Computed values

compound  space group  method  result
Ca3N3W  P6_3/m  r²SCAN  volume of the conventional unit cell (14 atoms) 248.3 Å³
GeMoSi  I4mm  GGA-PBEsol  volume of the conventional unit cell 84.37 Å³; number of atoms in the cell 6
Mn4MoTi3  Im-3m  r²SCAN  volume of the conventional unit cell (Z = 2) 209.6 Å³
C12LiMg  P6/mmm  GGA-PBE  volume of the conventional unit cell (14 atoms) 122.9 Å³
Ba2Ga3Si  Amm2  r²SCAN+SOC  volume of the conventional unit cell (Z = 2) 333.9 Å³; volume per atom 27.83 Å³
Au3CuMg2Zn10  Cm  r²SCAN  volume of the conventional unit cell 497.3 Å³; number of formula units Z 2; volume per atom 15.54 Å³
MoReS2Se2  P3m1  rev-vdW-DF2  volume of the conventional unit cell 113.1 Å³; number of atoms in the cell 6
PdPt7  Fm-3m  GFN1-xTB (tight binding)  volume of the conventional unit cell (Z = 4) 547.3 Å³
CO2 (carbon dioxide)  Pa-3  r²SCAN  volume of the conventional unit cell 173.5 Å³; number of atoms in the cell 12
HfTe5 (hafnium pentatelluride)  Cm  r²SCAN+D3(BJ)  volume of the conventional unit cell (Z = 2) 388.5 Å³
Co4MoSi6W  I4/mmm  HSE  volume of the conventional unit cell (24 atoms) 275.9 Å³
TiFe3Ge8  C222  SevenNet-0 (machine-learned potential)  volume of the conventional unit cell 372.3 Å³; number of atoms in the cell 24